compound, space group, theory, remark, result
CaZrGeO5, C2/c, r²SCAN, has imaginary modes, largest imaginary phonon frequency -55 cm^-1; phonon cutoff frequency 865 cm^-1
FeInVF6, C2, r2SCAN+U, has imaginary modes, "largest imaginary phonon frequency -145 cm^-1; phonon cutoff frequency 572 cm^-1; ωLO,max at Γ 572 cm^-1"
HgGeSe, Pmn21, r2SCAN+rVV10, has imaginary modes, "largest imaginary phonon frequency -10 cm^-1; phonon cutoff frequency 237 cm^-1; ωLO,max at Γ 236 cm^-1"
CuZn3W4O16, P2, r²SCAN, has imaginary modes, "largest imaginary phonon frequency -13 cm^-1; phonon cutoff frequency 905 cm^-1; ωLO,max at Γ 897 cm^-1"
stillwellite-type SrBAsO5, -, r²SCAN, has imaginary modes, "largest imaginary phonon frequency -72 cm^-1; phonon cutoff frequency 1168 cm^-1; ωLO,max at Γ 1160 cm^-1"
hexagonal RbMnCl3, P63/mmc, r2SCAN+U+rVV10, has imaginary modes, largest imaginary phonon frequency -15 cm^-1; phonon cutoff frequency 313 cm^-1
paraelectric LiNbO3, -, r²SCAN, has imaginary modes, largest imaginary phonon frequency -215 cm^-1; phonon cutoff frequency 883 cm^-1